Formula & Symmetry & Theory & Result \\
\hline
KNi2TeSe & P4/mmm & r2SCAN & volume of the unit cell (Z = 2) 220.3 Å³ \\
CuPdSe4 & C2/m & r2SCAN & unit cell volume 234.4 Å³; number of atoms in the cell 12; volume per atom 19.53 Å³ \\
Pd5B & P21/c & PBEsol & unit cell volume (Z = 4) 323.8 Å³ \\
SnGeSb4Te8 & Cm & PET-MAD-S 1.6+D3(BJ) (machine-learned potential) & cell volume V (28 atoms) 892.2 Å³ \\
AgBr2 & P-3m1 & r2SCAN+rVV10 & unit cell volume 77.61 Å³; number of atoms in the cell 3 \\
Co2AgCu & I-4m2 & PBEsol & cell volume 393.5 Å³; number of formula units Z 8 \\
Zn2GaCr3O8 & R-3m & r2SCAN & unit-cell volume (hexagonal axes) 432.6 Å³; number of formula units Z 3 \\
Ca2YAgSe4 & P2/m & PBEsol & cell volume (8 atoms) 193.2 Å³ \\
Mg(OH)2·H2O & Cc & r2SCAN & volume of the unit cell 260.2 Å³; number of formula units Z 4; volume per atom 8.130 Å³ \\
AgCu2 & P63/mmc & vdW-DF3-opt2 & conventional cell volume (Z = 2) 81.54 Å³; volume per atom 13.59 Å³ \\
PdPtPTe3 & C2/m & r2SCAN+D3(BJ)-ATM & unit-cell volume (24 atoms) 550.8 Å³ \\
CoCu3Al8 & C222 & PBEsol & unit cell volume (24 atoms) 339.8 Å³ \\
TaNbC2 & R-3m & PBE & conventional cell volume (hexagonal axes) 135.0 Å³; number of formula units Z 3 \\
ZnSc2S4 thiospinel & - & revPBE & volume of the unit cell 1200 Å³; number of formula units Z 8 \\
AgCaYF6 & P3 & mBEEF & conventional cell volume 118.8 Å³; number of atoms in the cell 9 \\
La5ZnSi2 & I4/mcm & r2SCAN & unit cell volume 925.8 Å³; number of atoms in the cell 32; volume per atom 28.93 Å³ \\